DFT results

r²SCAN+rVV10 run on Y3BiS6 (P21/m) finished: minimum energy separation to the next conduction band for states near the CBM = 0.13 eV, lightest principal electron mass = 0.47 m_0, heaviest principal electron mass = 40.99 m_0, magnitude of the exchange splitting of the conduction band edge = 0.00 eV, energy separation to the next conduction band at the CBM = 0.36 eV, closest approach in energy of the top valence band to the next lower band around the VBM = 0.05 eV